Crystal  Method  Remark  Vibrational entropy at 300 K [k_B per atom]  Zero-point energy [meV atom⁻¹]
melt-quenched amorphous 66.7HfO₂-11.1Al₂O₃-15.6ZrO₂-6.7SiO₂ (mol%)  r²SCAN+rVV10  a learned potential made the glass  2.21  74.0
melt-quenched amorphous 67.5SiO₂-25La₂O₃-7.5TiO₂ (mol%)  r²SCAN+rVV10  a learned potential made the glass  2.24  82.9
a-Fe₆₄P₂₀Ta₁₆  r2SCAN meta-GGA  a learned potential made the glass  3.58  38.6
melt-quenched amorphous 46.1HfO₂-28.3BaO-20.9SiO₂-4.7Al₂O₃ (mol%)  r²SCAN+rVV10  a learned potential made the glass  2.57  71.5
amorphous Zr48Ta25Si16Y11 oxide  r²SCAN+rVV10  a learned potential made the glass  2.25  74.1
melt-quenched amorphous Si₄₈N₂₃H₂₉ (2.464 g/cc)  r²SCAN+rVV10  a learned potential made the glass  1.41  131
a-Fe₄₂Co₃₄B₂₄  r2SCAN meta-GGA  a learned potential made the glass  2.87  51.5
melt-quenched amorphous 85.2In₂O₃-14.8SiO₂ (mol%)  r²SCAN+rVV10  a learned potential made the glass  2.63  63.8
melt-quenched amorphous 70.2Ta₂O₅-24.6HfO₂-5.3Al₂O₃ (mol%)  r²SCAN+rVV10  a learned potential made the glass  2.44  72.3
melt-quenched amorphous 70.8Ta₂O₅-17.9La₂O₃-11.3ZnO (mol%)  r²SCAN+rVV10  a learned potential made the glass  2.59  68.4
melt-quenched amorphous 36.4Nb₂O₅-39.4HfO₂-15.2Y₂O₃-9.1ZrO₂ (mol%)  r²SCAN+rVV10  a learned potential made the glass  2.41  69.0
melt-quenched amorphous Sb₃₉Te₆₁  r²SCAN+rVV10  a learned potential made the glass  6.12  16.6
a-Fe₆₄B₂₇Hf₉  r2SCAN meta-GGA  a learned potential made the glass  2.96  52.2
a-Zr₆₇W₂₁Si₁₂  r2SCAN meta-GGA  a learned potential made the glass  4.40  28.7
amorphous Zn80In20 oxide  r²SCAN+rVV10  a learned potential made the glass  2.84  57.3
amorphous Sn52In20W18Zn10 oxide  r²SCAN+rVV10  a learned potential made the glass  2.53  68.2